DFT results

Compound & Symmetry & Functional & Remark & Result \\
\hline
BaCa$_2$LaNi & #123 & PBEsol & - & unit cell volume (5 atoms) 176.5 Å³ \\
SnSe$_2$ & #2 & r2SCAN+rVV10 & - & unit cell volume 1035 Å³; number of atoms in the cell 39; volume per atom 26.55 Å³ \\
MoPtS$_4$ & #10 & LDA & - & unit cell volume (6 atoms) 103.5 Å³ \\
HfTaSi & #46 & N12 & - & unit cell volume 203.5 Å³; number of atoms in the cell 12; volume per atom 16.96 Å³ \\
Ca$_4$C$_3$H$_4$ & #12 & r2SCAN+rVV10 & - & unit cell volume (Z = 2) 296.1 Å³ \\
MgSnO2 & Pm & PBE+D3(BJ) & - & unit cell volume 190.1 Å³; number of atoms in the cell 12 \\
Tl$_2$BiOF$_5$ & #107 & PBE0 & - & unit cell volume 382.4 Å³; number of atoms in the cell 18; volume per atom 21.24 Å³ \\
GeSi$_5$ & #156 & PBE & - & unit cell volume 250.9 Å³; number of formula units Z 2 \\
Co$_2$In$_2$Si$_3$ & #194 & r2SCAN & - & unit cell volume 423.6 Å³; number of atoms in the cell 28; volume per atom 15.13 Å³ \\
Sr$_{15}$Cu$_{32}$MgO$_{32}$ & #115 & B3LYP & - & unit cell volume (Z = 1) 1222 Å³ \\
Hf4PdPtNi2Si4 & Pm & PBEsol & - & unit cell volume 203.7 Å³; number of atoms in the cell 12 \\
MnCoCuPb & #216 & PBEsol & - & unit cell volume 227.6 Å³; number of formula units Z 4 \\
Co$_2$PdInSe$_4$ & #111 & r2SCAN & - & unit cell volume (Z = 1) 185.2 Å³; volume per atom 23.15 Å³ \\
Sn5GeSi3C3 & Cm & PBEsol & doubtful: it relaxed to a cell whose proportions differ from the given one's by over 8% & unit cell volume 487.6 Å³; number of formula units Z 2 \\
InBSb$_2$ & #115 & LDA & - & unit cell volume 97.93 Å³; number of formula units Z 1 \\
TiPtAu$_7$ & #44 & SevenNet-0 (machine-learned potential) & doubtful: it relaxed to a cell whose proportions differ from the given one's by over 8% & unit cell volume (18 atoms) 314.8 Å³; volume per atom 17.49 Å³ \\
CsRbSrF4 & I4mm & r2SCAN & - & unit cell volume (14 atoms) 323.4 Å³ \\
Cd$_2$SeTe & #115 & r2SCAN & - & unit cell volume 127.8 Å³; number of formula units Z 1; volume per atom 31.95 Å³ \\
K$_5$AuP$_2$ & #166 & PBEsol & - & unit cell volume (hexagonal axes, 24 atoms) 704.3 Å³; volume per atom 29.35 Å³ \\
layered hexagonal AlN & - & HSE06 & - & unit cell volume (4 atoms) 38.72 Å³ \\
Mg$_2$AsPSe$_6$ & #146 & r2SCAN+rVV10 & - & unit cell volume (hexagonal axes) 730.5 Å³; number of atoms in the cell 30 \\
Fe$_6$Ga & #166 & r2SCAN+rVV10 & - & unit cell volume (hexagonal axes) 247.6 Å³; number of formula units Z 3 \\
Fe$_2$O$_3$ & #167 & rigid-ion Morse (force field) & - & unit cell volume (hexagonal axes) 285.1 Å³; number of formula units Z 6; volume per atom 9.502 Å³ \\
wurtzite AlAs & P63mc & PBEsol & doubtful & unit cell volume (4 atoms) 91.67 Å³ \\
1T-ZrS$_2$ & - & r2SCAN+rVV10 & - & unit cell volume 68.55 Å³; number of atoms in the cell 3 \\
Ni3Nb2S8 & P-3m1 & r2SCAN+rVV10 & not the ground state & unit cell volume 259.3 Å³; number of formula units Z 1 \\
ScNb2Zn & P4/mmm & HSE06 & - & unit cell volume 72.26 Å³; number of formula units Z 1 \\
RaSm2Mn2O7 & I4/mmm & r2SCAN+U & - & unit cell volume (24 atoms) 314.6 Å³ \\
Nb2NiAl3 & P63/mmc & r2SCAN & - & unit cell volume 177.4 Å³; number of formula units Z 2; volume per atom 14.78 Å³ \\
VMo$_3$ & #225 & r2SCAN & - & unit cell volume (16 atoms) 240.8 Å³; volume per atom 15.05 Å³ \\
GaAlP$_2$ & #8 & GFN1-xTB (tight binding) & - & unit cell volume 350.7 Å³; number of atoms in the cell 16 \\
cubic CaTiO$_3$ & - & PET-OMAD-S+D3(BJ) (machine-learned potential) & - & unit cell volume 55.52 Å³; number of atoms in the cell 5; volume per atom 11.10 Å³ \\